C15 ZrCo2 (Fd-3m), -1.6% uniaxial strain along [001]; HSE; DOS near EF (about ±0.2 eV): 0.869 states/eV per atom
V-Mo-Ru compound V4Mo3Ru2 (P-3m1), at 2 GPa; AM05; DOS near EF (about ±0.2 eV): 0.695 states/eV per atom